Calculated properties

Formula; Symmetry; System; Theory; Remark; Result
HgAgSBr; No. 51; electrons; HSE06 with spin–orbit coupling; -; "thermoelectric power at 600 K and a carrier density of 1e+18 cm⁻³ -436 μV/K; thermoelectric power at 600 K and a carrier density of 1e+19 cm⁻³ -243 μV/K; thermoelectric power at 600 K and a carrier density of 1e+20 cm⁻³ -87 μV/K"
strontianite (SrCO₃); -; electrons; HSE06 with spin–orbit coupling; -; "thermoelectric power at 600 K and a carrier density of 1e+18 cm⁻³ -579 μV/K; thermoelectric power at 600 K and a carrier density of 1e+19 cm⁻³ -382 μV/K; thermoelectric power at 600 K and a carrier density of 1e+20 cm⁻³ -194 μV/K; thermoelectric power at 600 K and a carrier density of 1e+21 cm⁻³ -56 μV/K"
HgAg₂GeTe₄; No. 82; electrons; r2SCAN with spin–orbit coupling; The undoped crystal's own electrons and holes change the coefficient by 10 μV/K or more up to 10¹⁸ per cm³ at 300 K, up to 10¹⁹ at 600 K and up to 10²⁰ at 900 K, and the second set's often at heavier doping and lower temperature too. Those values hang on the gap, and on giving electrons and holes the same relaxation time. r2SCAN usually makes a gap too narrow. HSE06 gives these bands a gap of 0.33 eV; "thermoelectric power at 600 K and a carrier density of 1e+18 cm⁻³ -82 μV/K; thermoelectric power at 600 K and a carrier density of 1e+19 cm⁻³ -138 μV/K; thermoelectric power at 600 K and a carrier density of 1e+20 cm⁻³ -119 μV/K"
ottemannite Sn₂S₃; No. 62; holes; r2SCAN with spin–orbit coupling; The undoped crystal's own electrons and holes change the coefficient by 10 μV/K or more up to 10¹⁹ per cm³ at 900 K, and the second set's often at heavier doping and lower temperature too. Those values hang on the gap, and on giving electrons and holes the same relaxation time. r2SCAN usually makes a gap too narrow. HSE06 gives these bands a gap of 1.23 eV; "thermoelectric power at 600 K and a carrier density of 1e+18 cm⁻³ 618 μV/K; thermoelectric power at 600 K and a carrier density of 1e+19 cm⁻³ 429 μV/K; thermoelectric power at 600 K and a carrier density of 1e+20 cm⁻³ 235 μV/K; thermoelectric power at 600 K and a carrier density of 1e+21 cm⁻³ 62 μV/K"
TaAg₃Te₂Se₂; No. 35; holes; r2SCAN with spin–orbit coupling; -; "thermoelectric power at 600 K and a carrier density of 1e+18 cm⁻³ 528 μV/K; thermoelectric power at 600 K and a carrier density of 1e+19 cm⁻³ 334 μV/K; thermoelectric power at 600 K and a carrier density of 1e+20 cm⁻³ 173 μV/K; thermoelectric power at 600 K and a carrier density of 1e+21 cm⁻³ 87 μV/K"
monoclinic As₂Se₃; No. 14; electrons; r2SCAN with spin–orbit coupling; -; "thermoelectric power at 600 K and a carrier density of 1e+18 cm⁻³ -689 μV/K; thermoelectric power at 600 K and a carrier density of 1e+19 cm⁻³ -491 μV/K; thermoelectric power at 600 K and a carrier density of 1e+20 cm⁻³ -294 μV/K; thermoelectric power at 600 K and a carrier density of 1e+21 cm⁻³ -105 μV/K"
Ga5As2PS3; Pmm2; holes; r2SCAN with spin–orbit coupling; -; "thermoelectric power at 600 K and a carrier density of 1e+18 cm⁻³ 613 μV/K; thermoelectric power at 600 K and a carrier density of 1e+19 cm⁻³ 416 μV/K; thermoelectric power at 600 K and a carrier density of 1e+20 cm⁻³ 232 μV/K; thermoelectric power at 600 K and a carrier density of 1e+21 cm⁻³ 83 μV/K"
SnCdSbAs; No. 24; electrons; HSE06 with spin–orbit coupling; -; "thermoelectric power at 600 K and a carrier density of 1e+18 cm⁻³ -80 μV/K; thermoelectric power at 600 K and a carrier density of 1e+19 cm⁻³ -79 μV/K"
GaZnAsS; No. 160; electrons; HSE06 with spin–orbit coupling; -; "thermoelectric power at 600 K and a carrier density of 1e+18 cm⁻³ -336 μV/K; thermoelectric power at 600 K and a carrier density of 1e+19 cm⁻³ -158 μV/K; thermoelectric power at 600 K and a carrier density of 1e+20 cm⁻³ -81 μV/K"
KLiPO₃F·H₂O; No. 14; holes; r2SCAN with spin–orbit coupling; The holes are so heavy that they may hop rather than move in bands, which the calculation assumes; "thermoelectric power at 600 K and a carrier density of 1e+18 cm⁻³ 804 μV/K; thermoelectric power at 600 K and a carrier density of 1e+19 cm⁻³ 605 μV/K; thermoelectric power at 600 K and a carrier density of 1e+20 cm⁻³ 407 μV/K; thermoelectric power at 600 K and a carrier density of 1e+21 cm⁻³ 204 μV/K"
double perovskite MgBa₂TeO₆; -; electrons; HSE06 with spin–orbit coupling; -; "thermoelectric power at 600 K and a carrier density of 1e+18 cm⁻³ -452 μV/K; thermoelectric power at 600 K and a carrier density of 1e+19 cm⁻³ -259 μV/K; thermoelectric power at 600 K and a carrier density of 1e+20 cm⁻³ -97 μV/K"
GaTi₃C₂ MAX phase; -; electrons; HSE06 with spin–orbit coupling; -; "thermoelectric power at 600 K and a carrier density of 1e+18 cm⁻³ 15 μV/K; thermoelectric power at 600 K and a carrier density of 1e+19 cm⁻³ 15 μV/K; thermoelectric power at 600 K and a carrier density of 1e+20 cm⁻³ 15 μV/K; thermoelectric power at 600 K and a carrier density of 1e+21 cm⁻³ 14 μV/K"